Simulation summary

trigonal NbO4SeF (P31) / r2SCAN+rVV10 / unit cell volume (Z = 3): 312.5 Å³ / volume per atom: 14.88 Å³
2H-gallium antimonide / PET-OMat-S+D3(BJ) (machine-learned potential) / unit-cell volume (4 atoms): 115.3 Å³ / volume per atom: 28.84 Å³
Pb2Pa2O7 (Cc) / DFT-r2SCAN / unit cell volume (44 atoms): 767.8 Å³ / volume per atom: 17.45 Å³
ZrNbGaC (P-6m2) / DFT-r2SCAN / unit-cell volume (8 atoms): 124.6 Å³
Pd10InHgSe2 (I4/mmm) / DFT-r2SCAN / unit cell volume (28 atoms): 465.5 Å³
monoclinic W2NbTaS5O3 (Cm) / DFT-PBE / conventional cell volume (Z = 2): 390.5 Å³
Ni2TaPO7 (Cm) / DFT-HSE06 (remark: not the ground state) / volume of the unit cell: 263.0 Å³ / number of atoms in the cell: 22
orthorhombic Ag8Sr3 (Immm) / DFT-r2SCAN / unit-cell volume: 552.6 Å³ / number of atoms in the cell: 22
rock-salt calcium oxide (Fm-3m) / PET-MAD-S 1.6 (machine-learned potential) / cell volume (8 atoms): 110.5 Å³
monoclinic Mo2ScO6 (P21/c) / DFT-HSE06 / volume of the unit cell: 203.4 Å³ / number of atoms in the cell: 18 / volume per atom: 11.30 Å³
cubic InHf (Pm-3m) / PET-OMat-S (machine-learned potential) / cell volume: 44.04 Å³ / number of formula units Z: 1
monoclinic Ga3Al5Te3Se3S2 (Pm) / PBE+D3(BJ) / volume of the unit cell: 412.9 Å³ / number of formula units Z: 1
rhombohedral cesium gadolinium sulfate (CsGd(SO4)2) (R32) / DFT-r2SCAN / unit cell volume (hexagonal axes): 615.6 Å³ / number of atoms in the cell: 36 / volume per atom: 17.10 Å³
trigonal SnTi2ZrS8 (P3m1) / rVV10 / volume of the conventional unit cell: 261.6 Å³ / number of atoms in the cell: 12
orthorhombic TiW3C4 (Cmmm) / DFT-HSE06 / unit cell volume: 161.9 Å³ / number of formula units Z: 2
hexagonal AlFe2Ca3Si3 (P63/mmc) / DFT-PBE / cell volume V: 373.9 Å³ / number of atoms in the cell: 18